compound; space group; case; theory; remark; electron work function [eV]
Er3TlN; Pm-3m; (210) surface; r2SCAN; -; 3.42
tetragonal germanium phosphide(101) surface; -; Ge termination above P; r2SCAN; -; 4.84
Heusler Ni2ZrGa; Fm-3m; (100) surface, ending in 2 Ni over ZrGa; r2SCAN; -; 4.51
Zn2Pd3Nb(110) surface; No. 123; 8.0 Å thick film; PBEsol; -; 4.54
AlTl2Ca7O2(010) surface; No. 65; -; r²SCAN+rVV10; -; 3.18
VTi7N8(110) surface; No. 225; Ti4N4 termination above Ti3VN4; r2SCAN; -; 3.08
La2Ni2Zn3Al; Cm; (100) surface, ending in half a plane of La over 2 Zn; r2SCAN; -; 3.00
Al5AuPtSr(100) surface; No. 44; Al5AuPtSr termination above Al5AuPtSr; r2SCAN; -; 4.14
Pt5MgP(101) surface; No. 123; Pt termination above Pt and MgP; r2SCAN; -; 4.89
SnNi2As(001) surface; No. 59; 13.0 Å thick film; LDA; -; 4.62
Sn2MoHfSe8; No. 12; 2D sheet, 2 layers thick; LDA; "not the ground state; doubtful"; 5.84
PtRu3GeSi3(110) surface; No. 99; 8.5 Å thick film; HSE06; -; 4.86